| Crystal | Space group | Case | Method | Result |
|---|---|---|---|---|
| triclinic Tl<sub>2</sub>SiSe<sub>3</sub> | P-1, #2 | - | r2SCAN+SOC | undoped Seebeck coefficient along the best-conducting direction at 900 K 84 uV/K; undoped Seebeck coefficient along the second-best conducting direction at 900 K -1 uV/K; thermoelectric power of the undoped crystal along its least conducting principal axis at 900 K -702 uV/K |
| monoclinic GaAlBiSb | Cc, #9 | - | PET-MAD-S 1.6 (machine-learned potential) | formation energy from the elements -0.12 eV per atom |
| hexagonal Ce<sub>2</sub>N<sub>2</sub>Se | P6<sub>3</sub>/mmc, #194 | - | DFT-r2SCAN | volume per atom 18.8 Å³ per atom |
| Nb3As | Pm-3n | - | DFT-PBEsol | lowest zone-center optical phonon frequency (negative if imaginary) 141.4 cm^-1 |
| GaAlS2Se | Cm | - | DD-PBE0 | theoretical E<sub>gap</sub> 3.11 eV |
| orthorhombic ScSi<sub>3</sub> | Cmcm, #63 | - | DFT-r2SCAN | density of states at the Fermi energy 0.30 per eV per atom |
| rhombohedral ZnGeSe<sub>2</sub> | R3m, #160 | - | r2SCAN+rVV10 | formation energy relative to the convex hull 102 meV per atom; cohesive energy of the solid 3.22 eV per atom; mass density 5.20 g/cm³ |
| rhombohedral KBaOF | R3m, #160 | - | DFT-HSE06 | theoretical E<sub>gap</sub> 4.66 eV |
| MnP-type palladium monogermanide | - | - | r2SCAN-L | formation energy from the elements -0.37 eV per atom |
| Pt2AuIn | I4/mmm | - | DFT-r2SCAN | orbital-resolved DOS at E<sub>F</sub> for Pt 5d (eV⁻¹ per Pt atom) 0.25; orbital-resolved DOS at E<sub>F</sub> for Au 5d (eV⁻¹ per Au atom) 0.10; orbital-resolved DOS at E<sub>F</sub> for In 5s (eV⁻¹ per In atom) 0.058; orbital-resolved DOS at E<sub>F</sub> for In 5p (eV⁻¹ per In atom) 0.22 |
| monoclinic Pd<sub>5</sub>Au<sub>2</sub>Zn<sub>2</sub> | C2/m, #12 | - | DFT-r2SCAN | number of electrons in occupied 4d states per Pd atom 9.5; occupied Pd 4d band centre relative to E<sub>F</sub> -2.43 eV; number of electrons in occupied 5d states per Au atom 9.7; occupied Au 5d band centre relative to E<sub>F</sub> -4.43 eV; number of electrons in occupied 3d states per Zn atom 10; occupied Zn 3d band centre relative to E<sub>F</sub> -7.21 eV |
| monoclinic W<sub>3</sub>Ru<sub>3</sub>Cd | Pm, #6 | - | DFT-r2SCAN | mass density 14.63 g/cm³; formation energy ΔE<sub>cp</sub> relative to the most competing phases 88 meV per atom; cohesive energy of the solid 6.21 eV per atom; N(E<sub>F</sub>) 0.58 per eV per atom |
| orthorhombic YCuS<sub>2</sub> | P2<sub>1</sub>2<sub>1</sub>2<sub>1</sub>, #19 | holes in the valence band | HSE06+SOC | Seebeck coefficient at 900 K and a carrier concentration of 1e+18 cm⁻³ 737 uV/K; Seebeck coefficient at 900 K and a carrier concentration of 1e+19 cm⁻³ 539 uV/K; Seebeck coefficient at 900 K and a carrier concentration of 1e+20 cm⁻³ 344 uV/K; Seebeck coefficient at 900 K and a carrier concentration of 1e+21 cm⁻³ 166 uV/K |
| monoclinic Sc(NO<sub>3</sub>)<sub>3</sub> | P2<sub>1</sub>/c, #14 | - | r2SCAN+rVV10 | number of electrons in occupied 3d states per Sc atom 1.2; DOS-weighted average of E − E<sub>VBM</sub> over occupied Sc 3d states -3.40 eV; number of electrons in occupied 2p states per N atom 1.8; DOS-weighted average of E − E<sub>VBM</sub> over occupied N 2p states -7.57 eV; number of electrons in occupied 2p states per O atom 4.4; DOS-weighted average of E − E<sub>VBM</sub> over occupied O 2p states -3.07 eV |
| BaHf<sub>0.5</sub>Ti<sub>0.5</sub>O<sub>3</sub>/PbHfO<sub>3</sub> heterostructure on BaHf<sub>0.5</sub>Ti<sub>0.5</sub>O<sub>3</sub>(001) | - | - | a dielectric-dependent hybrid+SOC | VBO (BaHf<sub>0.5</sub>Ti<sub>0.5</sub>O<sub>3</sub> − PbHfO<sub>3</sub>) -0.773 eV; theoretical band gap E<sub>g</sub> of BaHf<sub>0.5</sub>Ti<sub>0.5</sub>O<sub>3</sub> 4.217 eV; theoretical band gap E<sub>g</sub> of PbHfO<sub>3</sub> 3.584 eV |
| rhombohedral YScO<sub>2</sub> | R-3m, #166 | - | DFT-r2SCAN | R at λ = 450 nm 33 %; R at λ = 550 nm 52 %; R at λ = 633 nm 48 %; R at λ = 650 nm 46 % |